triclinic Bi<sub>2</sub>U<sub>2</sub>Ta<sub>2</sub>O<sub>13</sub> (P1, triclinic)
functional: DFT (r2SCAN)
remark: the magnetic order is undecided
magnetic moment per formula unit: 2.00 μB

ScBr3 (P63/mmc)
functional: r2SCAN+D4
net magnetic moment: 0.00 μB/formula unit

MnPt6Sb (Fm-3m)
functional: DFT (r2SCAN)
total magnetic moment per formula unit: 0.00 μB

hexagonal KCr<sub>3</sub>S<sub>3</sub> (P6<sub>3</sub>/m, hexagonal)
functional: DFT (r2SCAN)
magnetic moment: 0.00 μB/formula unit

Cr2Ru (I4/mmm)
functional: DFT (r2SCAN)
magnetic moment: 0.00 μB per formula unit

orthorhombic SrBiCuS<sub>3</sub> (Pmmn, orthorhombic)
functional: DFT (r2SCAN)
net moment per formula unit: 0.00 μB

tetragonal Nb<sub>8</sub>N<sub>9</sub> (I-4m2, tetragonal)
functional: DFT (r2SCAN)
net magnetic moment: 0.00 μB/formula unit

chalcopyrite magnesium silicon arsenide
functional: DFT (r2SCAN)
magnetic moment: 0.00 μB per formula unit

Ag2MnGaSe4 (I-4)
functional: r2SCAN+rVV10
net moment per formula unit: 4.0 μB

trigonal Co<sub>2</sub>Pt (P-3m1, trigonal)
functional: DFT (PBEsol)
total spin moment: 3.68 μB/formula unit

Mn2TiReO6 (R3)
functional: r2SCAN+U
net magnetisation: 7.0 μB per formula unit

tetragonal Li<sub>4</sub>MnCl<sub>6</sub>F (I-4m2, tetragonal)
functional: r2SCAN+U
net magnetic moment: 4.00 μB per formula unit